r²SCAN+DMFT at 600 K with a fixed double counting gives MgFe2Ni3Sb3 (P3m1) a magnetic-ion character at the poorer band edge in DMFT, set to 0 if gapless or if a wide band determines the gap of 0.00 % and a DMFT lasting moment m averaged over the Fe sites of 2.64 μ_B.
r²SCAN+U predicts that O6 Sb1 V2 (P4_2nm) has an energy separation to the next valence band of the same spin of 0.74 eV.
r²SCAN gives a neutral vacancy on the oxygen sublattice in B-type scandium sesquioxide (C2/m) (4i, frac. coords. 0.29 0 0.38, μ_O at the O-rich limit) an E_f (unrelaxed) of 6.71 eV and a ΔM_tot of 0.0 μ_B.
r²SCAN predicts that Co3 Y2 Zn1 (R-3m) (remark: doubtful: it relaxed to a cell whose proportions differ from the given one's by over 8%) has a volume of 16.5 Å³/atom.
HSE06 with spin–orbit coupling gives SrIn2P2 (P63/mmc) an intrinsic thermopower at 600 K with a scattering rate proportional to the density of states of -608 μV/K and an intrinsic thermopower at 900 K with a scattering rate proportional to the density of states of -209 μV/K.
HSE06 with spin–orbit coupling gives conduction electrons in spinel magnesium scandium selenide (Fd-3m) a thermoelectric power (TEP) at 300 K with doping of 1e+18 per cubic centimetre of -390 μV/K, a thermoelectric power (TEP) at 300 K with doping of 1e+19 per cubic centimetre of -201 μV/K, a thermoelectric power (TEP) at 300 K with doping of 1e+20 per cubic centimetre of -66 μV/K and a thermoelectric power (TEP) at 300 K with doping of 1e+21 per cubic centimetre of -42 μV/K.
r²SCAN+rVV10 gives Ag3 Ta1 Te4 (P-43m) (evaluated at temperature T = 600 K) a cubic anharmonic force as a percentage of the harmonic force at classical thermal displacements of 29, a percentage of the inverse lifetime of heat-carrying phonons due to four-phonon collisions of 44 and a Wigner coherence term as a percentage of total κ_L of 8.
r²SCAN predicts that Ca2 Cu3 Ga2 (C2/m) has a K_0 of 61 GPa.
r²SCAN0 predicts that Lu1 O6 Rb1 Sb1 Y1 (C2) has a low-frequency dielectric constant of 10.6.
r²SCAN predicts that a silicon–vacancy defect pair (Si(Zn)–V(O)) in wurtzite zinc monoxide (P6_3mc) has a binding energy of the complex ((Si(Zn)-V(O))²⁺ from Si(Zn)²⁺ + V(O)⁰, positive if bound) of -1.14 eV.
r²SCAN gives Ca4Fe (Pm-3m) (on the lattice of Ca4Pt) a frequency of the lowest Γ-point optical mode (negative values denote imaginary frequencies) of 54.06 cm-1.
r²SCAN gives Ni2 Pd2 Sb4 Ti3 (Pm) a ρλ along the worst axis of 208 ×10⁻¹⁶ Ω m².
PBEsol+DMFT gives Ru4FeGa5 (P4/mmm) a largest lasting magnetic moment of any d shell in the paramagnetic regime of 1.698 μ_B, a largest equal-time local magnetic moment of any d shell of 2.247 μ_B and an effective mass enhancement of 2.266.
PET-MAD-S 1.6 (machine-learned potential) gives C1 N3 Zr4 (R-3m) (strained +1.5% in shear between [0001] and [1-100]) a frequency of the lowest Γ-point optical mode (negative values denote imaginary frequencies) of 112.7 cm-1.
HSE gives CuBS2 (I-42d) (temperature: 300) a lattice part of the thermal conductivity parallel to c at 300 K (Boltzmann transport theory, HSE06 hybrid DFT) of 12.06 W/(m K).
r²SCAN with spin–orbit coupling gives B1 yttrium(III) nitride (remark: The undoped crystal's own electrons and holes change the coefficient by 10 μV/K or more up to 10¹⁸ per cm³ at 600 K and up to 10¹⁹ at 900 K, and the second set's often at heavier doping and lower temperature too. Those values, of which some even have their sign reversed, hang on the gap, and on giving electrons and holes the same relaxation time. r2SCAN usually makes a gap too narrow. HSE06 gives these bands a gap of 1.07 eV) an intrinsic thermopower at 300 K with a scattering rate proportional to the density of states of -716 μV/K, an intrinsic thermopower at 600 K with a scattering rate proportional to the density of states of -415 μV/K and an intrinsic thermopower at 900 K with a scattering rate proportional to the density of states of -306 μV/K.